Calculated properties

| compound | symmetry | functional | remark | result |
|---|---|---|---|---|
| Li3CuO2 | Pn-3m | rev-vdW-DF2 | - | net magnetic moment 0.00 μB per formula unit |
| Hg3GeS2F6 | P-3m1 | r²SCAN+D4 | - | net moment 0.00 μB/formula unit |
| tetragonal Hf2TiCrN4 | I-4m2, No. 119 | r²SCAN+rVV10 | another spin order may be lower | total magnetic moment 2.87 μB/formula unit |
| LiBaN | Pnma | r²SCAN | - | total spin moment per formula unit 0.00 μB |
| trigonal Tm7P3S6 | P-31m, No. 162 | r²SCAN | 4f moments left out | total magnetic moment 0.00 μB/formula unit |
| cubic Nb6InSn | Pm-3, No. 200 | PBEsol | - | total magnetic moment per formula unit 0.00 μB |
| rhombohedral PbTaS2 | R-3m, No. 166 | r²SCAN | - | magnetic moment 0.00 μB/formula unit |
| Co3ZnGa2 | P4/mmm | r²SCAN | - | total magnetic moment per formula unit 0.00 μB |
| orthorhombic GdWB4 | Pbam, No. 55 | PBE+U | - | magnetic moment 7.00 μB per formula unit |
| Ca2AgGaTe4 | P21/m | r²SCAN+rVV10 | - | net moment 0.00 μB/formula unit |
| orthorhombic InGa3Se5 | I212121, No. 24 | r²SCAN+rVV10 | - | magnetic moment 0.00 μB per formula unit |
| orthorhombic FeAlGe2 | Pmma, No. 51 | r²SCAN | the magnetic order is undecided | total magnetic moment 0.00 μB/formula unit |
| tetragonal La4V3SiO16 | P-4m2, No. 115 | r²SCAN+U | the magnetic order is undecided | net moment 1.00 μB per formula unit |
| tetragonal PuNTe | P4/nmm, No. 129 | rVV10 | another spin order may be lower | net magnetic moment per formula unit 3.52 μB |
| orthorhombic LaTi3NbN5 | Pmmn, No. 59 | PBEsol | - | total spin moment 0.00 μB/formula unit |
| tetragonal LiZn2FeTe4 | I-42m, No. 121 | r²SCAN+rVV10 | - | magnetic moment per formula unit 0.00 μB |
| monoclinic Rb3PaU2Te6 | C2/m, No. 12 | r²SCAN+rVV10 | - | total spin moment per formula unit 0.00 μB |
| hexagonal Zn2W3O8 | P63mc, No. 186 | r²SCANh | - | total spin moment per formula unit 0.00 μB |
| tetragonal Cu8Ga | I4/mmm, No. 139 | r²SCAN | - | net moment 0.00 μB/formula unit |
| triclinic MnCrWO6 | P-1, No. 2 | r²SCAN+U | - | total magnetic moment per formula unit 0.00 μB |
| monoclinic CeNpAsO | P21, No. 4 | r²SCAN+rVV10 | - | net moment per formula unit 5.89 μB |
| AsMnO3 | I4mm | rev-vdW-DF2 | another spin order may be lower | magnetic moment 0.93 μB/formula unit |
| AgFe2GaTe4 | Aem2 | PBEsol | not the ground state | net magnetic moment 6.55 μB/formula unit |
| SrBe3O4 | R3 | r²SCAN | - | net moment per formula unit 0.00 μB |